Simulation summary

formula	symmetry	case	method	remark	result
Eu3 O7 Sb1	#63	-	DFT-r2SCAN	-	formation energy -2.77 eV/atom
S1 Se1 Ti1	#10	-	r2SCAN+rVV10	-	mean Bader basin volume (Ti) 9.1 Å³; mean Bader basin volume (Se) 27.9 Å³; mean Bader basin volume (S) 25.2 Å³
Cd1 Mg1 S4 Zn2	#121	-	GW (G0W0@r2SCAN)	-	computed least direct gap 3.67 eV; quasiparticle weight at valence top 0.78; quasiparticle weight at conduction bottom 0.81; computed band gap with spin-orbit coupling 3.65 eV; computed least direct gap with spin-orbit coupling 3.65 eV
C5 Hf1 Nb1 Ti3	#160	neutral hydrogen at an interstitial site, 40-atom host supercell	DFT-HSE06	-	density of states within about 0.4 eV of the Fermi level 0.175 states/eV per atom
Na3RuO4	C2/m	at 600 K	DFT-r2SCAN	-	cubic forces at classical thermal displacements percent of harmonic 26; four phonon percent of heat carrying phonons scattering 26; tunnelling percent of conductivity 49
Mg7 Zr2	#162	-	DFT-r2SCAN	-	nearest neighbours (Mg–Mg) 3.17 Å; nearest neighbours (Mg–Zr) 3.17 Å
Au1 In1 Pt4	#11	-	DFT-r2SCAN	-	interband ε2 (3 eV) 11; interband ε2 (5 eV) 6.2
Si (100)/Rh2Si interface	-	-	DFT-r2SCAN	-	interface energy 0.459 J/m²
Ge4 La10 N3	#139	-	DFT-r2SCAN	-	states at the Fermi level 0.60 per eV per atom
delafossite KCeS2	-	-	r2SCAN+rVV10	-	vibrational free energy (50 K) 29 meV/atom; vibrational free energy (100 K) 26 meV/atom; vibrational free energy (200 K) 6 meV/atom; vibrational free energy (298 K) -24 meV/atom; vibrational free energy (600 K) -160 meV/atom; vibrational free energy (1000 K) -401 meV/atom
SrVO2(SeO3)F	Pbca	N on O's site, site 8c at 0.23 0.04 0.06	DFT-HSE06	further charges may be stable	transition level above valence band (+1/0) 2.14 eV; transition level below conduction band (+1/0) 2.35 eV; transition level above valence band (0/-1) 2.21 eV; transition level below conduction band (0/-1) 2.27 eV
Ba1 Pt4 Si4	#87	-	DFT-r2SCAN	-	resistivity times mean free path along worst axis 40.7 ×10⁻¹⁶ Ω m²